Simulation summary

Ba3LaSb2O9 (P-3m1) | r2SCAN | Fermi-level density of states: 0.093 per eV per atom
rhombohedral Mn3O12Ra4Y (R-3m) | r2SCAN+U | Fermi-level density of states: 0.60 per eV per atom
PtRuLa$_3$ (No. 14) | r2SCAN | Fermi-level density of states: 0.83 per eV per atom
Nb$_2$TaTe$_6$ (No. 12) | r2SCAN+rVV10 | Fermi-level density of states: 0.50 per eV per atom
Pd$_3$MnTe$_8$ (No. 12) | r2SCAN+rVV10 | Fermi-level density of states: 0.48 per eV per atom
InAu$_{14}$Sb (No. 38) | r2SCAN | Fermi-level density of states: 0.29 per eV per atom
AlAu$_4$Mg$_3$Sr$_2$ (No. 115) | r2SCAN | Fermi-level density of states: 0.43 per eV per atom
Zn$_3$CuFe (No. 11) | r2SCAN | Fermi-level density of states: 0.34 per eV per atom
BiLa$_2$As (No. 194) | r2SCAN+rVV10 | Fermi-level density of states: 0.12 per eV per atom
V12Ga3Al (Pmmm) | r2SCAN | Fermi-level density of states: 0.71 per eV per atom
Sc2Pd9Zn (P4/mmm) | r2SCAN | Fermi-level density of states: 0.77 per eV per atom
Sn$_8$MgCa$_2$ (No. 123) | r2SCAN | Fermi-level density of states: 0.41 per eV per atom
Sn$_3$In$_4$ (No. 11) | r2SCAN | Fermi-level density of states: 0.50 per eV per atom
Zn$_3$IrLa$_3$ (No. 12) | r2SCAN | Fermi-level density of states: 0.82 per eV per atom
Pt$_5$Fe$_2$ (No. 15) | r2SCAN | Fermi-level density of states: 0.68 per eV per atom
Au$_5$Y (No. 216) | r2SCAN | Fermi-level density of states: 0.49 per eV per atom
RuZr$_2$ (No. 123) | r2SCAN | Fermi-level density of states: 0.57 per eV per atom
Ru$_3$Mn (No. 194) | r2SCAN | Fermi-level density of states: 0.71 per eV per atom
Cu$_4$MgSb$_2$ (No. 136) | r2SCAN | Fermi-level density of states: 0.21 per eV per atom
Pt$_6$Ba$_2$GeSi (No. 12) | r2SCAN | Fermi-level density of states: 0.26 per eV per atom
Sn$_3$Sc$_5$S (No. 193) | r2SCAN | Fermi-level density of states: 0.55 per eV per atom
PdRhTa$_2$ (No. 139) | r2SCAN | Fermi-level density of states: 0.72 per eV per atom
Zn$_9$Co$_2$Y (No. 141) | r2SCAN | Fermi-level density of states: 0.35 per eV per atom
SmLi$_3$Sb$_2$ (No. 164) | r2SCAN | Fermi-level density of states: 0.016 per eV per atom